DFT results

Calculations on a cubic ZnS (110)/KNdS2 (10-14) heterostructure with r2SCAN+rVV10 with HSE06 band edges (remark: 4f levels left out) yield a band offset VBM(ZnS) − VBM(KNdS2) of -0.142 eV and a band offset CBM(ZnS) − CBM(KNdS2) of 0.190 eV. Calculations on Cl8CsH2V (#12) with r2SCAN+rVV10 yield a hull distance of 33 meV atom⁻¹, a cohesion energy of 2.99 eV/atom and a ρ of 2.57 g/cc. With r2SCAN+rVV10, we obtain for MgPb4Se5 (#166) a hull distance of 32 meV atom⁻¹, a cohesion energy of 3.57 eV/atom, a ρ of 7.61 g/cc and a ΔH_f (incl. SOC) of -0.713 eV/atom. Calculations on H2O2Zn2 (#31) with an optimally tuned hybrid (PBE-based, with a spin-orbit correction) yield a calculated E_g,dir − E_g,fund (OT hybrid functional) of 0.55 eV. Calculations on ordered Mg0.5Cd0.5Te (#6) (at 300 K) with r2SCAN+rVV10 yield a phononic part of the thermal conductivity for heat flow along the crystallographic a axis of 1.4 W/(m·K), a κ_lat (b axis) of 3.7 W/(m·K) and a c-axis phonon thermal conductivity k_ph of 1.6 W/(m·K). Calculations on zinc-blende InAs (F-43m) with B3LYP yield a shear modulus (isotropic average) of 28.8 GPa, an E (polycrystalline average) of 72.2 GPa, an isotropic Poisson's ratio of 0.254, an elastic stiffness constant C11 of 74.9 GPa, an elastic stiffness constant C12 of 35.8 GPa and an elastic stiffness constant C13 of 35.8 GPa. Experiment gives it a shear modulus of 30.5 GPa (isotropic average), a Young's modulus of 74 GPa, a Poisson's ratio of 0.3, a C11 of 83.29 GPa (single crystal, 293 K) and a C12 of 45.26 GPa (zincblende, 298 K, n-type, ultrasound). Calculations on InRh4Ta3 (#51) with r²SCAN yield a ħω_p (intraband, unscreened) of 2.98 eV, a smallest principal Drude plasma energy ħω_p of 2.52 eV, a lowest-energy plasmon of 14.27 eV, a solar absorptivity of the opaque material of 40 %, a fraction of daylight transmitted by a 10-nm-thick film of 21 % and a width of the hyperbolic region of 0.00 eV. With r2SCAN+rVV10, we obtain for antimony monoiodide (#12) a ΔE_f of -0.22 eV/atom.